First-principles data

Crystal  Symmetry  Functional  Remark  Result
tetragonal potassium dioxide  -  r2SCANh  -  volume of the conventional unit cell 101.2 Å³; number of atoms in the cell 6
Bi$_{3}$SbPO$_{4}$Cl  Cm  DFT (PBE)  -  unit cell volume 383.6 Å³; number of formula units Z 2
Hf$_{2}$Sn$_{2}$O (hafnium tin oxide)  P$\bar{3}$m1  DFT (PBEsol)  -  unit-cell volume (5 atoms) 96.64 Å³; volume per atom 19.33 Å³
CdHg2Zn2Se5  R3m  r2SCAN+rVV10  -  unit-cell volume (hexagonal axes) 784.2 Å³; number of formula units Z 3; volume per atom 26.14 Å³
SrIr  Cmcm  r2SCAN+rVV10  -  cell volume V (Z = 4) 219.9 Å³
FeB$_{4}$O$_{7}$  Cmcm  r2SCAN+U  -  volume of the conventional unit cell (48 atoms) 369.6 Å³
intermetallic LaGa$_{2}$  P6/mmm  DFT (PBE)  -  volume of the conventional unit cell 72.79 Å³; number of atoms in the cell 3
W$_{2}$NbCN$_{2}$  P3m1  r2SCAN meta-GGA  -  unit cell volume (6 atoms) 63.14 Å³
intermetallic YRhCuZn  F$\bar{4}$3m  HSE06 hybrid DFT  -  unit-cell volume (Z = 4) 271.3 Å³
In$_{2}$GaN$_{3}$ (indium gallium nitride)  P3m1  GFN1-xTB (tight binding)  -  unit cell volume 188.8 Å³; number of atoms in the cell 12; volume per atom 15.73 Å³
intermetallic Nd$_{3}$Ni$_{6}$Ga$_{2}$  Im$\bar{3}$m  r2SCAN meta-GGA  -  unit-cell volume (44 atoms) 727.8 Å³; volume per atom 16.54 Å³
intermetallic PtZnGa  Cm  r2SCAN meta-GGA  -  unit cell volume (Z = 4) 201.7 Å³; volume per atom 16.81 Å³
Ba2MnS3  Pnma  PET-OMat-S (machine-learned potential)  not the ground state  cell volume 668.5 Å³; number of formula units Z 4
Sr-åkermanite (strontium magnesium disilicate)  -  r2SCAN meta-GGA  -  volume of the unit cell (24 atoms) 331.2 Å³; volume per atom 13.80 Å³
AlGaP$_{2}$Te$_{4}$Se$_{4}$  P1  SCAN  -  unit cell volume (12 atoms) 359.4 Å³
AgNbN$_{2}$ (silver niobium nitride)  R$\bar{3}$m  r2SCAN+rVV10  -  unit cell volume (hexagonal axes) 160.1 Å³; number of atoms in the cell 12